Simulation summary

tetragonal titanium silicide Ti2Si in No. 139 was studied in DFT-PBEsol, where its unit cell volume equals 89.52 Å³ and its number of atoms in the cell equals 6.

trigonal Ga6N2P3As in No. 156 was studied in DFT (r2SCAN), where its cell volume equals 210.8 Å³ and its number of atoms in the cell equals 12.

monoclinic silver scandium indium selenide Ag3Sc2InSe6 in No. 12 was studied in DFT-PBEsol, where its cell volume (24 atoms) equals 628.3 Å³.

Within DFT-PBEsol, orthorhombic Ag-Au-Cu compound Ag3Au3Cu in No. 44 is found to have a volume of the conventional unit cell (14 atoms) of 225.3 Å³ and a volume per atom of 16.09 Å³.

rhombohedral barium uranium oxide BaUO4 in No. 166 was studied in DFT (r2SCAN), where its volume of the conventional unit cell (hexagonal axes) equals 269.5 Å³, its number of formula units Z equals 3 and its volume per atom equals 14.97 Å³.

Within r2SCAN+rVV10, hexagonal cesium yttrium iodide CsYI3 in No. 194 is found to have a unit cell volume (Z = 4) of 873.2 Å³.

Within hybrid DFT (HSE06), tetragonal Cu2GaAsSe4 in No. 82 is found to have a unit cell volume (Z = 2) of 375.0 Å³ and a volume per atom of 23.43 Å³.

orthorhombic molybdenum nickel silicide MoNiSi in No. 62 was studied in DFT (r2SCAN), where its conventional cell volume (Z = 4) equals 150.6 Å³ and its volume per atom equals 12.55 Å³.

RbNbO3 in I-43m was studied in r2SCAN+rVV10, where its volume of the unit cell (Z = 8) equals 538.8 Å³.

stibioclaudetite (SbAsO3) was studied in r2SCAN+D4, where its conventional cell volume equals 322.2 Å³, its number of formula units Z equals 4 and its volume per atom equals 16.11 Å³.

Within DFT-PBEsol, tetragonal ordered Cd0.2Hg0.8Te in No. 119 is found to have a volume of the conventional unit cell (20 atoms) of 706.6 Å³ and a volume per atom of 35.33 Å³.

orthorhombic ordered NaBr0.5I0.5 in No. 74 was studied in DFT-PBEsol, where its cell volume V (32 atoms) equals 939.9 Å³.